Calculated properties

## Y6AgIn (space group I4/mmm)
r2SCAN results
distance between the nearest yttrium and silver atoms: 3.22 angstrom
distance between the nearest yttrium and indium atoms: 3.22 angstrom
dNN(Y–Y): 3.52 angstrom

## BaIn2Si2 (space group Cmcm)
r2SCAN results
dNN(Si–Si): 2.35 angstrom
distance between the nearest indium and silicon atoms: 2.68 angstrom
distance between the nearest barium and silicon atoms: 3.46 angstrom

## Gd2Au2Sn (space group P4/mbm)
r2SCAN results
dNN(Au–Au): 2.83 angstrom
distance between the nearest gadolinium and gold atoms: 2.96 angstrom
distance between the nearest gold and tin atoms: 3.12 angstrom

## Hf6CrSi2 (space group P-62m)
r2SCAN results
distance between the nearest hafnium and chromium atoms: 2.62 angstrom
distance between the nearest hafnium and silicon atoms: 2.78 angstrom

## RhPtSn4 (space group P4/mmm)
r2SCAN results
distance between the nearest rhodium and tin atoms: 2.75 angstrom
distance between the nearest platinum and tin atoms: 2.79 angstrom

## stannite copper manganese tin selenide (space group I-42m)
r2SCAN results
distance between the nearest copper and selenium atoms: 2.42 angstrom
distance between the nearest manganese and selenium atoms: 2.54 angstrom
distance between the nearest tin and selenium atoms: 2.58 angstrom

## Pd2AuBr6 (space group C2/m)
r2SCAN+rVV10 results
distance between the nearest palladium and bromine atoms: 2.44 angstrom
distance between the nearest gold and bromine atoms: 2.58 angstrom

## Cs3Rb2AtO6 (space group C2/m)
r2SCAN results
distance between the nearest astatine and oxygen atoms: 2.02 angstrom
distance between the nearest rubidium and oxygen atoms: 2.90 angstrom
distance between the nearest cesium and oxygen atoms: 2.94 angstrom

## AgSn2Se4 (space group I-4)
r2SCAN+rVV10 results
distance between the nearest tin and selenium atoms: 2.56 angstrom
distance between the nearest silver and selenium atoms: 2.66 angstrom

## Fe2RuRh5 (space group Pbam)
r2SCAN results
distance between the nearest ruthenium and rhodium atoms: 2.64 angstrom
distance between the nearest iron and rhodium atoms: 2.65 angstrom

## Ag2HgOCl2 (space group Cmc2_1)
r2SCAN results
distance between the nearest mercury and oxygen atoms: 2.02 angstrom
distance between the nearest silver and oxygen atoms: 2.35 angstrom
distance between the nearest silver and chlorine atoms: 2.47 angstrom

## La7Co2Ga2 (space group Cmmm)
r2SCAN results
dNN(Ga–Ga): 2.47 angstrom
distance between the nearest lanthanum and cobalt atoms: 2.70 angstrom

## YbAuAs (space group P6_3/mmc)
r2SCAN results
distance between the nearest gold and arsenic atoms: 2.55 angstrom
distance between the nearest ytterbium and gold atoms: 3.20 angstrom

## LaAg5Ga2 (space group Immm)
r2SCAN results
distance between the nearest silver and gallium atoms: 2.58 angstrom
distance between the nearest lanthanum and gallium atoms: 3.20 angstrom

## Ba2ScSbO6 (space group Fm-3m)
r2SCAN results
distance between the nearest antimony and oxygen atoms: 2.00 angstrom
distance between the nearest scandium and oxygen atoms: 2.11 angstrom
distance between the nearest barium and oxygen atoms: 2.91 angstrom

## K3Zn2PdF9 (space group P-3m1)
r2SCAN results
distance between the nearest zinc and fluorine atoms: 2.01 angstrom
distance between the nearest palladium and fluorine atoms: 2.16 angstrom
distance between the nearest potassium and fluorine atoms: 2.89 angstrom

## C8H15ClN2O (space group P-1)
r2SCAN+rVV10 results
distance between the nearest carbon and hydrogen atoms: 1.08 angstrom
distance between the nearest carbon and nitrogen atoms: 1.34 angstrom
distance between the nearest carbon and oxygen atoms: 1.42 angstrom
distance between the nearest hydrogen and chlorine atoms: 2.36 angstrom

## CaAgGa2 (space group Cmcm)
r2SCAN results
dNN(Ga–Ga): 2.57 angstrom
distance between the nearest silver and gallium atoms: 2.76 angstrom
distance between the nearest calcium and silver atoms: 3.06 angstrom

## Rb2WAs2O9 (space group P-1)
r2SCAN results
distance between the nearest arsenic and oxygen atoms: 1.63 angstrom
distance between the nearest tungsten and oxygen atoms: 1.73 angstrom
distance between the nearest rubidium and oxygen atoms: 2.79 angstrom

## Y2ScN3 (space group Immm)
r2SCAN results
distance between the nearest scandium and nitrogen atoms: 2.32 angstrom
distance between the nearest yttrium and nitrogen atoms: 2.37 angstrom

## Sc3ZnC4 (space group Immm)
r2SCAN results
dNN(C–C): 1.41 angstrom
distance between the nearest zinc and carbon atoms: 2.23 angstrom
distance between the nearest scandium and carbon atoms: 2.33 angstrom

## KTlSr2Cl6 (space group R3)
r2SCAN+rVV10 results
distance between the nearest strontium and chlorine atoms: 2.85 angstrom
distance between the nearest potassium and chlorine atoms: 3.10 angstrom
distance between the nearest thallium and chlorine atoms: 3.17 angstrom

## HfFeB4 (space group Pbam)
r2SCAN results
dNN(B–B): 1.69 angstrom
distance between the nearest iron and boron atoms: 2.14 angstrom
distance between the nearest hafnium and boron atoms: 2.48 angstrom

## CeNi4Si (space group Cmmm)
r2SCAN results
distance between the nearest nickel and silicon atoms: 2.38 angstrom
distance between the nearest cerium and nickel atoms: 2.73 angstrom

## La2Re3B7 (space group Pcca)
r2SCAN results
dNN(B–B): 1.68 angstrom
distance between the nearest rhenium and boron atoms: 2.10 angstrom
distance between the nearest lanthanum and boron atoms: 2.77 angstrom

## K3Ag2PdBr9 (space group P-3m1)
r2SCAN+rVV10 results
distance between the nearest palladium and bromine atoms: 2.54 angstrom
distance between the nearest silver and bromine atoms: 2.66 angstrom
distance between the nearest potassium and bromine atoms: 3.58 angstrom

## CaV4O4(PO4)4 (space group P-1)
r2SCAN+U results
distance between the nearest phosphorus and oxygen atoms: 1.52 angstrom
distance between the nearest vanadium and oxygen atoms: 1.74 angstrom
distance between the nearest calcium and oxygen atoms: 2.26 angstrom

## NbBS (space group P-3m1)
r2SCAN+rVV10 results
dNN(B–B): 1.85 angstrom
distance between the nearest niobium and boron atoms: 2.43 angstrom
distance between the nearest niobium and sulfur atoms: 2.47 angstrom

## CaY2IrO6 (space group P2_1/c)
r2SCAN results
distance between the nearest iridium and oxygen atoms: 1.99 angstrom
distance between the nearest yttrium and oxygen atoms: 2.21 angstrom
distance between the nearest calcium and oxygen atoms: 2.23 angstrom

## Ti4MoFe3 (space group P4/mmm)
r2SCAN results
distance between the nearest titanium and iron atoms: 2.56 angstrom
distance between the nearest titanium and molybdenum atoms: 2.70 angstrom

## Hf4CuInN2 (space group P-6m2)
r2SCAN results
distance between the nearest hafnium and nitrogen atoms: 2.24 angstrom
distance between the nearest hafnium and copper atoms: 2.78 angstrom
distance between the nearest hafnium and indium atoms: 3.08 angstrom

## Ba4CePu3O12 (space group Im-3m)
r2SCAN results
distance between the nearest plutonium and oxygen atoms: 2.18 angstrom
distance between the nearest cerium and oxygen atoms: 2.22 angstrom
distance between the nearest barium and oxygen atoms: 3.11 angstrom